Computed values

BaAl3Si in I4mm, #107 / PBEsol / lowest optical phonon at the zone centre (negative if imaginary): 118.6 cm⁻¹ / resistivity from phonons at 300 K (in the basal plane): 20.69 μΩ cm / resistivity from phonons at 300 K (along c): 48.67 μΩ cm / electron-phonon coupling constant λ: 0.424 / electrons' mean free path at 300 K: 7.785 nm